DFT results

Task: estimate the r2SCAN meta-GGA result for Na3InCl6 (R-3).
Answer: shear modulus (Hill average) 11.32 GPa, Young's modulus (Hill average) 29.49 GPa, elastic constant C11 36.36 GPa, elastic constant C12 16.18 GPa and elastic constant C13 19.51 GPa

Task: estimate the PET-MAD-S 1.6 (machine-learned potential) result for half-Heusler TiRhSb (F-43m).
Answer: shear modulus (Hill average) 64.51 GPa, Young's modulus (Hill average) 168.3 GPa, elastic constant C11 221.9 GPa, elastic constant C12 104.0 GPa, elastic constant C44 68.49 GPa and Poisson's ratio (Hill average) 0.304

Q: What does PET-OMat-S (machine-learned potential) give for Cu₂LaMgSb₂ (#164)?
A: The shear modulus (Hill average) is 27.70 GPa, the Young's modulus (Hill average) is 73.26 GPa, the elastic constant C11 is 111.9 GPa, the elastic constant C12 is 59.89 GPa, the elastic constant C13 is 48.90 GPa and the elastic constant C33 is 87.20 GPa.

Task: estimate the PET-OMat-S+D3(BJ) (machine-learned potential) result for PtSn₂S₆ (#12).
Answer: shear modulus (Hill average) 28.17 GPa, Young's modulus (Hill average) 69.19 GPa and Poisson's ratio (Hill average) 0.228

Q: What does SevenNet-l3i5 (machine-learned potential) give for ordered Sn₀.₅Ge₀.₂₅Si₀.₂₅ (#187)?
A: The shear modulus (Hill average) is 19.15 GPa, the Young's modulus (Hill average) is 51.24 GPa, the elastic constant C11 is 78.73 GPa, the elastic constant C12 is 37.03 GPa, the elastic constant C13 is 38.78 GPa and the elastic constant C33 is 88.92 GPa.

Task: estimate the PET-OMat-S (machine-learned potential) result for Ir₅Lu₂B₄ (#69).
Answer: shear modulus (Hill average) 113.3 GPa, Young's modulus (Hill average) 290.3 GPa, Poisson's ratio (Hill average) 0.281, longitudinal speed of sound in a polycrystal 4.984 km/s, transverse speed of sound in a polycrystal 2.751 km/s and elastic Debye temperature 381.9 K

Q: What does PET-OMAD-S (machine-learned potential) give for PdZnIr₂La₂ (#12)?
A: The shear modulus (Hill average) is 39.34 GPa, the Young's modulus (Hill average) is 107.2 GPa, the energy of mixing from LaIrPd and LaIrZn in the Imma structure is -56.36 meV/atom, the Poisson's ratio (Hill average) is 0.363, the longitudinal speed of sound in a polycrystal is 3.858 km/s and the transverse speed of sound in a polycrystal is 1.789 km/s.

Q: What does DFT (PBEsol) give for ordered CdSe₀.₂₅Te₀.₇₅ (#156) (lattice fixed to that of Cd₄STe₃)?
A: The shear modulus (Hill average) is 13.11 GPa, the Young's modulus (Hill average) is 36.13 GPa, the elastic constant C11 is 67.69 GPa, the elastic constant C12 is 42.38 GPa and the elastic constant C13 is 36.40 GPa.

Q: What does MACE-MPA-0 (machine-learned potential) give for SnFeTaLi (#216)?
A: The shear modulus (Hill average) is 90.79 GPa, the Young's modulus (Hill average) is 234.4 GPa, the elastic constant C11 is 305.6 GPa, the elastic constant C12 is 127.3 GPa, the elastic constant C44 is 91.90 GPa and the highest zone-centre vibration of the computed cell is 451.1 cm⁻¹.

Task: estimate the PET-OMat-S+D3(BJ) (machine-learned potential) result for CuInI4 (I-4).
Answer: shear modulus (Hill average) 7.92 GPa, Young's modulus (Hill average) 19.96 GPa, elastic constant C11 18.22 GPa, elastic constant C12 9.19 GPa, elastic constant C13 12.25 GPa and elastic constant C33 23.38 GPa

Q: What does MACE-MPA-0 (machine-learned potential) give for Pt₂PdBaO₆ (#65)?
A: The shear modulus (Hill average) is 48.38 GPa, the Young's modulus (Hill average) is 130.0 GPa, the Poisson's ratio (Hill average) is 0.343, the longitudinal speed of sound in a polycrystal is 4.732 km/s, the transverse speed of sound in a polycrystal is 2.311 km/s and the elastic Debye temperature is 325.6 K.

Q: What does PET-OMAD-S (machine-learned potential) give for NbAl2C2 (R-3m)?
A: The shear modulus (Hill average) is 78.24 GPa, the Young's modulus (Hill average) is 201.3 GPa, the elastic constant C11 is 359.9 GPa, the elastic constant C12 is 94.02 GPa, the elastic constant C13 is 70.65 GPa and the elastic constant C33 is 248.7 GPa.

Task: estimate the MACE-MPA-0 (machine-learned potential) result for PbNi₄La (#65).
Answer: shear modulus (Hill average) 40.76 GPa, Young's modulus (Hill average) 108.1 GPa, Poisson's ratio (Hill average) 0.326, longitudinal speed of sound in a polycrystal 4.061 km/s, transverse speed of sound in a polycrystal 2.062 km/s and elastic Debye temperature 268.8 K

Task: estimate the PET-OMat-S (machine-learned potential) result for Hf3VC2Si2 (P3m1).
Answer: shear modulus (Hill average) 103.2 GPa, Young's modulus (Hill average) 256.2 GPa, elastic constant C11 271.6 GPa, elastic constant C12 98.45 GPa, elastic constant C13 113.0 GPa and elastic constant C33 298.6 GPa

Q: What does DFT (PBEsol) give for Ca4ScGa5O13 (I-4) (remark: doubtful: the cells may differ in a second way, such as a distortion that only some of them made, so their differences needn't come from the stated change)?
A: The shear modulus (Hill average) is 11.19 GPa and the Young's modulus (Hill average) is 29.96 GPa.

Task: estimate the SevenNet-0 (machine-learned potential) result for FeVTa₄ (#12).
Answer: shear modulus (Hill average) 44.50 GPa, Young's modulus (Hill average) 125.3 GPa, Poisson's ratio (Hill average) 0.408, longitudinal speed of sound in a polycrystal 4.505 km/s, transverse speed of sound in a polycrystal 1.772 km/s and elastic Debye temperature 236.2 K

Q: What does PET-OMat-S (machine-learned potential) give for SnAlV₆ (#38)?
A: The shear modulus (Hill average) is 61.88 GPa, the Young's modulus (Hill average) is 163.3 GPa, the Poisson's ratio (Hill average) is 0.320, the longitudinal speed of sound in a polycrystal is 6.047 km/s, the transverse speed of sound in a polycrystal is 3.114 km/s and the elastic Debye temperature is 424.0 K.

Task: estimate the GFN1-xTB (tight binding) result for ordered In₀.₂Al₀.₈P (#44).
Answer: shear modulus (Hill average) 33.81 GPa, Young's modulus (Hill average) 87.23 GPa, Poisson's ratio (Hill average) 0.290, Vickers hardness (empirical estimate) 5.106 GPa, longitudinal speed of sound in a polycrystal 6.393 km/s and transverse speed of sound in a polycrystal 3.478 km/s

Q: What does DFT-LDA give for CsInCl2 (R-3m)?
A: The shear modulus (Hill average) is 7.66 GPa, the Young's modulus (Hill average) is 20.71 GPa, the elastic constant C11 is 35.80 GPa, the elastic constant C12 is 17.29 GPa and the elastic constant C13 is 21.07 GPa.

Task: estimate the HSE06+D3(BJ) result for MnCaAs (#129) (remark: doubtful).
Answer: shear modulus (Hill average) 51.72 GPa, Young's modulus (Hill average) 123.5 GPa, elastic constant C11 136.4 GPa, elastic constant C12 43.15 GPa, elastic constant C13 29.32 GPa and elastic constant C33 129.7 GPa

Q: What does PET-OMat-S (machine-learned potential) give for Sc2AlGa (Fm-3m)?
A: The shear modulus (Hill average) is 32.79 GPa, the Young's modulus (Hill average) is 86.02 GPa, the elastic constant C11 is 85.38 GPa, the elastic constant C12 is 71.52 GPa, the elastic constant C44 is 79.16 GPa and the Poisson's ratio (Hill average) is 0.312.

Q: What does rev-vdW-DF2 give for Sn3Se2Te (P-3m1)?
A: The shear modulus (Hill average) is 29.15 GPa, the Young's modulus (Hill average) is 72.74 GPa, the Poisson's ratio (Hill average) is 0.248, the longitudinal speed of sound in a polycrystal is 3.762 km/s, the transverse speed of sound in a polycrystal is 2.179 km/s and the elastic Debye temperature is 234.5 K.

Q: What does PET-OMat-S (machine-learned potential) give for RhCu2Al3 (P-3m1)?
A: The shear modulus (Hill average) is 52.42 GPa, the Young's modulus (Hill average) is 139.9 GPa, the elastic constant C11 is 235.2 GPa, the elastic constant C12 is 110.0 GPa, the elastic constant C13 is 78.01 GPa and the elastic constant C33 is 266.2 GPa.

Q: What does PET-MAD-S 1.6 (machine-learned potential) give for MgSiO3 (C2/m)?
A: The shear modulus (Hill average) is 92.79 GPa, the Young's modulus (Hill average) is 227.1 GPa, the Poisson's ratio (Hill average) is 0.224, the longitudinal speed of sound in a polycrystal is 8.823 km/s, the transverse speed of sound in a polycrystal is 5.265 km/s and the elastic Debye temperature is 806.4 K.
Experimentally, MgSiO3 (enstatite, Pbca) has a Poisson's ratio of 0.22 and a Debye temperature of 719 K. Experimentally, MgSiO3 (perovskite) has a shear modulus of 177 GPa (single crystal, aggregate average, Brillouin spectroscopy). Experimentally, MgSiO3 (perovskite, Pnma) has a longitudinal speed of sound of 10.86 km/s (298 K, ultrasonic) and a transverse speed of sound of 6.69 km/s (298 K, isotropic average). Experimentally, MgSiO3 (phase not stated) has a Young's modulus of 90 GPa (ceramic).

Q: What does PET-MAD-S 1.6+D3(BJ) (machine-learned potential) give for Zn₃Sb₆Se₂S (#8)?
A: The shear modulus (Hill average) is 20.00 GPa, the Young's modulus (Hill average) is 51.10 GPa, the highest zone-centre vibration of the computed cell is 319.9 cm⁻¹, the energy of mixing from ZnSb2Se and ZnSb2S in the R3m structure is -0.982 meV/atom and the Poisson's ratio (Hill average) is 0.277.

Q: What does PET-OMAD-S (machine-learned potential) give for Hg₂CdMgSe₄ (#121)?
A: The shear modulus (Hill average) is 14.33 GPa, the Young's modulus (Hill average) is 39.21 GPa, the elastic constant C11 is 60.65 GPa, the elastic constant C12 is 44.70 GPa, the elastic constant C13 is 43.94 GPa and the elastic constant C33 is 58.76 GPa.

Task: estimate the SevenNet-0+D3(BJ) (machine-learned potential) result for Y₄S₃O₄ (#38).
Answer: shear modulus (Hill average) 42.98 GPa, Young's modulus (Hill average) 113.0 GPa, Poisson's ratio (Hill average) 0.315, longitudinal speed of sound in a polycrystal 5.864 km/s, transverse speed of sound in a polycrystal 3.047 km/s and elastic Debye temperature 396.2 K

Q: What does DFT (PBEsol) give for W₂YLaN₆ (#38)?
A: The shear modulus (Hill average) is 65.97 GPa, the Young's modulus (Hill average) is 171.9 GPa, the highest zone-centre vibration of the computed cell is 949.9 cm⁻¹, the energy of mixing from YWN3 and LaWN3 in the Cmcm structure is 16.89 meV/atom, the Poisson's ratio (Hill average) is 0.303 and the longitudinal speed of sound in a polycrystal is 5.409 km/s.

Q: What does PET-OMAD-S (machine-learned potential) give for ordered ZnSe₀.₅Te₀.₅ (#156)?
A: The shear modulus (Hill average) is 25.01 GPa, the Young's modulus (Hill average) is 65.12 GPa, the elastic constant C11 is 90.32 GPa, the elastic constant C12 is 41.34 GPa, the elastic constant C13 is 30.61 GPa and the elastic constant C33 is 106.9 GPa.

Q: What does PET-MAD-S 1.6 (machine-learned potential) give for Ru₃V₂Zr (#123)?
A: The shear modulus (Hill average) is 64.36 GPa, the Young's modulus (Hill average) is 171.1 GPa, the elastic constant C11 is 316.3 GPa, the elastic constant C12 is 91.92 GPa, the elastic constant C13 is 96.72 GPa and the elastic constant C33 is 298.3 GPa.

Q: What does PET-OMat-S (machine-learned potential) give for Sn₂CuPdLa (#11)?
A: The shear modulus (Hill average) is 22.97 GPa, the Young's modulus (Hill average) is 63.04 GPa, the Poisson's ratio (Hill average) is 0.372, the longitudinal speed of sound in a polycrystal is 3.747 km/s, the transverse speed of sound in a polycrystal is 1.690 km/s and the elastic Debye temperature is 200.8 K.

Q: What does DFT (PBEsol) give for wurtzite Si₀.₅Ge₀.₅?
A: The shear modulus (Hill average) is 56.08 GPa, the Young's modulus (Hill average) is 136.9 GPa, the elastic constant C11 is 166.0 GPa, the elastic constant C12 is 46.27 GPa, the elastic constant C13 is 30.51 GPa and the elastic constant C33 is 189.6 GPa.